Computed values

With r2SCAN, we obtain for orthorhombic MnMoHf (space group Imma) a largest spin moment within a sphere of 2.53 μB and a best other order less best altermagnet of -184 meV per magnetic atom.
Calculations on monoclinic In3Mn2Sc4C3 (space group C2/c) with r2SCAN yield a largest spin moment within a sphere of 2.99 μB and a best other order less best altermagnet of -260 meV per magnetic atom.
Calculations on tetragonal Pt3CrSr2As4 (space group P-4m2) with r2SCAN yield a largest spin moment within a sphere of 3.42 μB.
With r2SCAN+U, we obtain for inverse weberite MnVF5·2H2O a largest spin moment within a sphere of 4.29 μB, a mean spin splitting in the top 1 eV of filled states of 0.045 eV, a mean spin splitting in the bottom 1 eV of empty states of 0.007 eV and a best other order less best altermagnet of 0.0 meV per magnetic atom.
With r2SCAN+rVV10, we obtain for rhombohedral ULa3K4S8 (space group R-3m) a largest spin moment within a sphere of 2.55 μB.
Calculations on monoclinic CrFeLaCaO6 (space group Pc) with r2SCAN+U yield a largest spin moment within a sphere of 3.93 μB and a best other order less best altermagnet of -15 meV per magnetic atom.
Calculations on orthorhombic NpBiAgS4 (space group Imma) with r2SCAN+rVV10 yield a largest spin moment within a sphere of 2.94 μB.
Calculations on monoclinic Nb3Ti4 (space group P21/m) with r2SCAN yield a largest spin moment within a sphere of 0.84 μB.
With r2SCAN+U+rVV10, we obtain for TlFe2Cl8 (space group C2/m) a largest spin moment within a sphere of 3.82 μB.
With r2SCAN, we obtain for orthorhombic PtCrB (space group Cmcm) a largest spin moment within a sphere of 2.30 μB.
Calculations on TiV4Al (space group Cmmm) with r2SCAN yield a largest spin moment within a sphere of 1.55 μB.
With r2SCAN, we obtain for tetragonal IrCoV2 (space group P4/mmm) a largest spin moment within a sphere of 1.05 μB.
Calculations on barium monoferrite (Fe2BaS4) (space group I4/m) with r2SCAN yield a largest spin moment within a sphere of 3.16 μB.
With r2SCAN+rVV10, we obtain for tetragonal Pa2Cs3Se5F2 (space group I4/mmm) a largest spin moment within a sphere of 0.44 μB.
Calculations on tetragonal Cu2K3F7 (space group I4/mmm) with r2SCAN+U yield a largest spin moment within a sphere of 0.80 μB.
With r2SCAN, we obtain for orthorhombic NbTiMg (space group Cmme) a largest spin moment within a sphere of 0.72 μB.